First-principles data

## Sc₃InO (space group Pm3̄m)
r²SCAN results
net moment per formula unit: 0.00 μB

## MnZn₃ (space group P6₃/mmc)
GGA-PBE results
magnetic moment: 3.17 μB per formula unit

## CaMnS₂O₈ (space group C2/m)
LAK results
remark: other calculations of this phase find no net moment
magnetic moment: 5.00 μB/formula unit

## RbCo₂Se₂ (space group I4/mmm)
HSE06 results
remark: other calculations of this phase find no net moment
magnetic moment per formula unit: 5.0 μB

## Cu₈Si (space group I4/mmm)
r²SCAN results
magnetic moment per formula unit: 0.00 μB

## PdP2 (space group I-42d)
r²SCAN results
net magnetic moment: 0.00 μB/formula unit

## Sm(CN₂)Cl (space group P2₁/m)
r²SCAN results
remark: 4f moments left out
total magnetic moment: 0.00 μB/formula unit

## ScMnC2 (space group P63/mmc)
r²SCAN results
magnetic moment per formula unit: 0.00 μB

## Si39P2Se40S39 (space group P1)
vdW-DF3-opt2 results
net magnetic moment: 0.00 μB per formula unit

## NaGe₃N₄ (space group Pbca)
r2SCAN+rVV10 results
net moment per formula unit: 0.00 μB

## NaLiZnBr₄ (space group I4̄)
r2SCAN+rVV10 results
total magnetic moment: 0.00 μB per formula unit

## Li2TiCl6 (space group P-31m)
r2SCAN+rVV10 results
total magnetic moment per formula unit: 0.00 μB

## HgZn2SeS2 (space group Cmc21)
r2SCAN+rVV10 results
magnetic moment: 0.00 μB/formula unit

## LiCaTiTaO6 (space group P42/n)
r²SCAN results
total spin moment per formula unit: 0.00 μB

## Hf2In5 (space group P4/mbm)
r²SCAN results
total spin moment: 0.00 μB/formula unit

## Rb4Bi5Se10 (space group P-1)
r2SCAN+rVV10 results
magnetic moment per formula unit: 0.00 μB

## CaV3O5 (space group Cmcm)
r2SCAN+rVV10 results
total spin moment per formula unit: 0.00 μB

## Mo₄FeNiB₄ (space group P4/mnc)
r²SCAN results
net magnetic moment: 0.00 μB per formula unit

## Ti₄RhCo (space group P4/mmm)
r²SCAN results
magnetic moment: 0.48 μB/formula unit

## Pa₃Co₃Sb₄ (space group I4̄3d)
r2SCAN+rVV10 results
total spin moment: 0.00 μB/formula unit

## Fe₂AgS₃ (space group P2₁/c)
r²SCAN results
remark: other calculations of this phase find no net moment
magnetic moment: 4.76 μB per formula unit

## Lu₂ZnS₄ (space group Fd3̄m)
r²SCAN results
magnetic moment per formula unit: 0.00 μB

## Ag₂CoVO₄ (space group P2/c)
PBE+U results
remark: another spin order may be lower
total magnetization per formula unit: 4.0 μB

## Li₄Cr₃MoO₈ (space group R3̄m)
r2SCAN+U results
net magnetic moment: 6.00 μB per formula unit

## Rh₅Ni₄ (space group I4/mmm)
GGA-PBEsol results
net magnetic moment: 3.33 μB per formula unit

## Fe₄CuAl₅ (space group P4/mmm)
rMS-RPBEl results
remark: other calculations of this phase find no net moment
net moment: 1.58 μB/formula unit

## Ca₂Ti₃O₈ (space group C2/m)
r2SCAN+rVV10 results
magnetic moment: 0.00 μB/formula unit

## cobalt thiogallate (space group P3̄m1)
rVV10+SOC results
remark: other calculations of this phase find no net moment
magnetic moment: 1.00 μB per formula unit

## VFeC (space group P4/nmm)
r²SCAN results
remark: the magnetic order is undecided
magnetic moment per formula unit: 2.84 μB

## MnPt₄Al₃ (space group R3̄m)
r²SCAN results
magnetic moment per formula unit: 4.4 μB

## CuBe3AlTe5 (space group P1)
r2SCAN+rVV10 results
total magnetization per formula unit: 0.00 μB

## pyrite-type CdSe₂
r²SCAN results
magnetic moment per formula unit: 0.00 μB